DFT results

Task: estimate the r²SCAN+rVV10 result for tetragonal ZnBeTe2 (No. 115).
Answer: vibrational free energy (50 K) 36 meV/atom, vibrational free energy (100 K) 32 meV/atom, vibrational free energy (200 K) 12 meV/atom, vibrational free energy (298 K) -18 meV/atom, vibrational free energy (600 K) -151 meV/atom and vibrational free energy (1000 K) -385 meV/atom

Q: What does DFT-r2SCAN give for CeScSi-type GdTiGe?
A: The vibrational free energy (50 K) is 28 meV/atom, the vibrational free energy (100 K) is 24 meV/atom, the vibrational free energy (200 K) is 4 meV/atom, the vibrational free energy (298 K) is -27 meV/atom, the vibrational free energy (600 K) is -166 meV/atom and the vibrational free energy (1000 K) is -410 meV/atom.

Task: estimate the DFT-r2SCAN result for rhombohedral Ti2CN (No. 166).
Answer: vibrational free energy (50 K) 79 meV/atom, vibrational free energy (100 K) 78 meV/atom, vibrational free energy (200 K) 73 meV/atom, vibrational free energy (298 K) 63 meV/atom, vibrational free energy (600 K) -4 meV/atom and vibrational free energy (1000 K) -147 meV/atom

Task: estimate the r²SCAN+rVV10 result for orthorhombic Ba2LaMnSe5 (No. 36).
Answer: vibrational free energy (50 K) 20 meV/atom, vibrational free energy (100 K) 13 meV/atom, vibrational free energy (200 K) -15 meV/atom, vibrational free energy (298 K) -54 meV/atom, vibrational free energy (600 K) -219 meV/atom and vibrational free energy (1000 K) -498 meV/atom

Q: What does DFT-r2SCAN give for monoclinic AgCO2 (disilver oxalate) (No. 14)?
A: The vibrational free energy (50 K) is 94 meV/atom, the vibrational free energy (100 K) is 90 meV/atom, the vibrational free energy (200 K) is 76 meV/atom, the vibrational free energy (298 K) is 54 meV/atom, the vibrational free energy (600 K) is -43 meV/atom and the vibrational free energy (1000 K) is -223 meV/atom.

Q: What does r²SCAN+rVV10 give for monoclinic Bi2Sn4Se7 (No. 12)?
A: The vibrational free energy (50 K) is 15 meV/atom, the vibrational free energy (100 K) is 6 meV/atom, the vibrational free energy (200 K) is -26 meV/atom, the vibrational free energy (298 K) is -70 meV/atom, the vibrational free energy (600 K) is -251 meV/atom and the vibrational free energy (1000 K) is -551 meV/atom.

Q: What does DFT-r2SCAN give for tetragonal CeY4N5 (No. 87)?
A: The vibrational free energy (50 K) is 52 meV/atom, the vibrational free energy (100 K) is 50 meV/atom, the vibrational free energy (200 K) is 40 meV/atom, the vibrational free energy (298 K) is 21 meV/atom, the vibrational free energy (600 K) is -76 meV/atom and the vibrational free energy (1000 K) is -262 meV/atom.

Q: What does DFT-r2SCAN give for tetragonal PbZr3O8 (No. 121)?
A: The vibrational free energy (50 K) is 64 meV/atom, the vibrational free energy (100 K) is 63 meV/atom, the vibrational free energy (200 K) is 53 meV/atom, the vibrational free energy (298 K) is 36 meV/atom, the vibrational free energy (600 K) is -54 meV/atom and the vibrational free energy (1000 K) is -228 meV/atom.

Task: estimate the DFT-r2SCAN result for monoclinic KLiTmF5 (No. 14).
Answer: vibrational free energy (50 K) 49 meV/atom, vibrational free energy (100 K) 47 meV/atom, vibrational free energy (200 K) 35 meV/atom, vibrational free energy (298 K) 14 meV/atom, vibrational free energy (600 K) -90 meV/atom and vibrational free energy (1000 K) -286 meV/atom

Task: estimate the r²SCAN+U result for orthorhombic MgMn2V2O8 (No. 38).
Answer: vibrational free energy (50 K) 70 meV/atom, vibrational free energy (100 K) 69 meV/atom, vibrational free energy (200 K) 59 meV/atom, vibrational free energy (298 K) 43 meV/atom, vibrational free energy (600 K) -44 meV/atom and vibrational free energy (1000 K) -213 meV/atom

Task: estimate the DFT-r2SCAN result for Rb2PO3F (Pnma).
Answer: vibrational free energy (50 K) 65 meV/atom, vibrational free energy (100 K) 60 meV/atom, vibrational free energy (200 K) 41 meV/atom, vibrational free energy (298 K) 14 meV/atom, vibrational free energy (600 K) -105 meV/atom and vibrational free energy (1000 K) -316 meV/atom

Q: What does DFT-r2SCAN give for Ni3AuSi6 (R-3m)?
A: The vibrational free energy (50 K) is 49 meV/atom, the vibrational free energy (100 K) is 47 meV/atom, the vibrational free energy (200 K) is 35 meV/atom, the vibrational free energy (298 K) is 15 meV/atom, the vibrational free energy (600 K) is -88 meV/atom and the vibrational free energy (1000 K) is -282 meV/atom.

Q: What does r²SCAN+rVV10 give for triclinic Gd2NBr3 (No. 2)?
A: The vibrational free energy (50 K) is 31 meV/atom, the vibrational free energy (100 K) is 26 meV/atom, the vibrational free energy (200 K) is 2 meV/atom, the vibrational free energy (298 K) is -32 meV/atom, the vibrational free energy (600 K) is -180 meV/atom and the vibrational free energy (1000 K) is -433 meV/atom.

Q: What does r²SCAN+rVV10 give for cubic Cd3BeSe4 (No. 215)?
A: The vibrational free energy (50 K) is 30 meV/atom, the vibrational free energy (100 K) is 24 meV/atom, the vibrational free energy (200 K) is 1 meV/atom, the vibrational free energy (298 K) is -33 meV/atom, the vibrational free energy (600 K) is -180 meV/atom and the vibrational free energy (1000 K) is -434 meV/atom.

Task: estimate the DFT-r2SCAN result for monoclinic Co3Ir2 (No. 12).
Answer: vibrational free energy (50 K) 29 meV/atom, vibrational free energy (100 K) 26 meV/atom, vibrational free energy (298 K) -22 meV/atom, vibrational free energy (600 K) -157 meV/atom and vibrational free energy (1000 K) -394 meV/atom

Q: What does DFT-r2SCAN give for hexagonal Er3BeCrS7 (No. 173)?
A: The vibrational free energy (50 K) is 43 meV/atom, the vibrational free energy (100 K) is 40 meV/atom, the vibrational free energy (200 K) is 25 meV/atom, the vibrational free energy (298 K) is 0.0 meV/atom, the vibrational free energy (600 K) is -116 meV/atom and the vibrational free energy (1000 K) is -328 meV/atom.